DFT results

Mobile electrons in MoO2Cl2·H2O (No. 31) was studied in r²SCAN + spin-orbit coupling, where its thermoelectric power at 300 K and a carrier density of 1e+18 cm⁻³ equals -759 μV/K, its thermoelectric power at 300 K and a carrier density of 1e+19 cm⁻³ equals -561 μV/K, its thermoelectric power at 300 K and a carrier density of 1e+20 cm⁻³ equals -362 μV/K and its thermoelectric power at 300 K and a carrier density of 1e+21 cm⁻³ equals -159 μV/K.